Simulation summary

## Fe4CoRh3 (space group No. 123)
r2SCAN results
electrons per atom (filled shells, Fe 3d): 6.5
band centre from the Fermi level (filled shells, Fe 3d): -3.92 eV
electrons per atom (filled shells, Co 3d): 7.8
band centre from the Fermi level (filled shells, Co 3d): -3.06 eV
electrons per atom (filled shells, Rh 4d): 8.4
band centre from the Fermi level (filled shells, Rh 4d): -3.36 eV

## C8H16N2O6Zn (space group No. 14)
r2SCAN+rVV10 results
electrons per atom (filled shells, N 2p): 3.5
band centre from the valence band top (filled shells, N 2p): -4.23 eV
electrons per atom (filled shells, H 1s): 0.6
band centre from the valence band top (filled shells, H 1s): -5.54 eV
electrons per atom (filled shells, Zn 3d): 10
band centre from the valence band top (filled shells, Zn 3d): -4.12 eV

## Sc3ZrSi8 (space group No. 25)
r2SCAN results
electrons per atom (filled shells, Sc 3d): 2.1
band centre from the Fermi level (filled shells, Sc 3d): -2.07 eV
electrons per atom (filled shells, Zr 4d): 3.3
band centre from the Fermi level (filled shells, Zr 4d): -2.58 eV
electrons per atom (filled shells, Si 3p): 2.8
band centre from the Fermi level (filled shells, Si 3p): -3.35 eV

## YAgBi2 (space group No. 129)
r2SCAN+rVV10 results
electrons per atom (filled shells, Bi 6p): 3.6
band centre from the Fermi level (filled shells, Bi 6p): -2.85 eV

## Sr2Au3 (space group No. 71)
r2SCAN results
electrons per atom (filled shells, Au 5d): 9.8
band centre from the Fermi level (filled shells, Au 5d): -4.50 eV

## Cu3Ag (space group No. 47)
r2SCAN results
electrons per atom (filled shells, Cu 3d): 9.8
band centre from the Fermi level (filled shells, Cu 3d): -2.81 eV
electrons per atom (filled shells, Ag 4d): 9.8
band centre from the Fermi level (filled shells, Ag 4d): -5.26 eV

## Cs2TlNi2F7 (space group No. 139)
r2SCAN+U results
electrons per atom (filled shells, Cs 5p): 5.9
band centre from the valence band top (filled shells, Cs 5p): -6.38 eV
electrons per atom (filled shells, Tl 6s): 1.9
band centre from the valence band top (filled shells, Tl 6s): -1.76 eV
electrons per atom (filled shells, Tl 6p): 0.5
band centre from the valence band top (filled shells, Tl 6p): -3.51 eV

## NiAs-type ScTe
r2SCAN+rVV10 results
electrons per atom (filled shells, Sc 3d): 2.0
band centre from the Fermi level (filled shells, Sc 3d): -2.63 eV
electrons per atom (filled shells, Te 5s): 1.7
band centre from the Fermi level (filled shells, Te 5s): -12.78 eV
electrons per atom (filled shells, Te 5p): 4.6
band centre from the Fermi level (filled shells, Te 5p): -4.47 eV

## VCuSb (space group P4/nmm)
r2SCAN results
electrons per atom (filled shells, Sb 5p): 3.8
band centre from the Fermi level (filled shells, Sb 5p): -3.59 eV

## Ba2BiTe (space group No. 63)
r2SCAN+rVV10 results
electrons per atom (filled shells, Ba 5p): 6.0
band centre from the Fermi level (filled shells, Ba 5p): -14.13 eV
electrons per atom (filled shells, Bi 6s): 1.9
band centre from the Fermi level (filled shells, Bi 6s): -10.35 eV
electrons per atom (filled shells, Bi 6p): 4.3
band centre from the Fermi level (filled shells, Bi 6p): -1.79 eV

## Ti9Nb4Al11 (space group No. 65)
r2SCAN results
electrons per atom (filled shells, Ti 3d): 3.0
band centre from the Fermi level (filled shells, Ti 3d): -1.49 eV
electrons per atom (filled shells, Nb 4d): 4.4
band centre from the Fermi level (filled shells, Nb 4d): -2.07 eV
electrons per atom (filled shells, Al 3p): 2.4
band centre from the Fermi level (filled shells, Al 3p): -3.10 eV

## Sc2PtIn (space group P4/mmm)
r2SCAN results
electrons per atom (filled shells, Sc 3d): 1.8
band centre from the Fermi level (filled shells, Sc 3d): -2.49 eV
electrons per atom (filled shells, Pt 5d): 9.0
band centre from the Fermi level (filled shells, Pt 5d): -3.93 eV
electrons per atom (filled shells, In 5s): 1.2
band centre from the Fermi level (filled shells, In 5s): -5.98 eV

## Rh2Al8Si (space group C2/m)
r2SCAN results
electrons per atom (filled shells, Rh 4d): 8.5
band centre from the Fermi level (filled shells, Rh 4d): -3.50 eV
electrons per atom (filled shells, Al 3p): 2.1
band centre from the Fermi level (filled shells, Al 3p): -4.42 eV
electrons per atom (filled shells, Si 3p): 2.8
band centre from the Fermi level (filled shells, Si 3p): -4.20 eV

## ZnGa2Te2Se2 (space group No. 5)
r2SCAN+rVV10 results
electrons per atom (filled shells, Zn 3d): 10
band centre from the valence band top (filled shells, Zn 3d): -6.97 eV
electrons per atom (filled shells, Ga 4s): 1.1
band centre from the valence band top (filled shells, Ga 4s): -7.25 eV
electrons per atom (filled shells, Ga 4p): 1.8
electrons per atom (filled shells, Te 5s): 1.7

## TlZnP3O9 (space group No. 57)
r2SCAN results
electrons per atom (filled shells, P 3p): 1.1
band centre from the valence band top (filled shells, P 3p): -5.89 eV
electrons per atom (filled shells, O 2p): 5.0
band centre from the valence band top (filled shells, O 2p): -3.16 eV

## Tl2InCrBr6 (space group No. 14)
r2SCAN+U+rVV10 results
electrons per atom (filled shells, Tl 6s): 2.0
band centre from the valence band top (filled shells, Tl 6s): -4.41 eV
electrons per atom (filled shells, Tl 6p): 0.8
electrons per atom (filled shells, In 5s): 1.8
band centre from the valence band top (filled shells, In 5s): -2.81 eV
electrons per atom (filled shells, In 5p): 1.0

## BaNi2AsP (space group No. 107)
r2SCAN results
electrons per atom (filled shells, As 4p): 4.1
band centre from the Fermi level (filled shells, As 4p): -3.72 eV
electrons per atom (filled shells, P 3p): 4.1
band centre from the Fermi level (filled shells, P 3p): -3.98 eV

## Sr3Ni6As2P4 (space group No. 71)
r2SCAN results
electrons per atom (filled shells, P 3p): 4.1
band centre from the Fermi level (filled shells, P 3p): -4.18 eV

## BaSrCa2Ni (space group No. 123)
r2SCAN results
electrons per atom (filled shells, Ba 5p): 6.0
band centre from the Fermi level (filled shells, Ba 5p): -13.89 eV
electrons per atom (filled shells, Ni 3d): 9.2
band centre from the Fermi level (filled shells, Ni 3d): -1.40 eV

## SrAu4GaAl8 (space group No. 99)
r2SCAN results
electrons per atom (filled shells, Au 5d): 9.5
band centre from the Fermi level (filled shells, Au 5d): -6.07 eV
electrons per atom (filled shells, Ga 4s): 1.2
band centre from the Fermi level (filled shells, Ga 4s): -6.50 eV
electrons per atom (filled shells, Ga 4p): 2.8
band centre from the Fermi level (filled shells, Ga 4p): -2.51 eV

## Tl2Cu2PuSe4 (space group C2/m)
r2SCAN+rVV10 results
electrons per atom (filled shells, Pu 5f): 5.2
band centre from the Fermi level (filled shells, Pu 5f): -1.56 eV
electrons per atom (filled shells, Se 4p): 4.5
band centre from the Fermi level (filled shells, Se 4p): -3.00 eV

## Sc2Pt (space group No. 62)
r2SCAN results
electrons per atom (filled shells, Sc 3d): 1.8
band centre from the Fermi level (filled shells, Sc 3d): -1.87 eV
electrons per atom (filled shells, Pt 5d): 9.0
band centre from the Fermi level (filled shells, Pt 5d): -3.80 eV

## CsInF4·2H2O (space group C2/c)
r2SCAN results
electrons per atom (filled shells, Cs 5p): 6.0
band centre from the valence band top (filled shells, Cs 5p): -4.21 eV
electrons per atom (filled shells, In 5s): 0.5
band centre from the valence band top (filled shells, In 5s): -4.22 eV
electrons per atom (filled shells, In 5p): 0.6
band centre from the valence band top (filled shells, In 5p): -2.57 eV

## Y3Al5S12 (space group No. 230)
r2SCAN results
electrons per atom (filled shells, Y 4d): 1.6
electrons per atom (filled shells, Al 3p): 1.6
electrons per atom (filled shells, S 3p): 4.8
band centre from the valence band top (filled shells, S 3p): -2.06 eV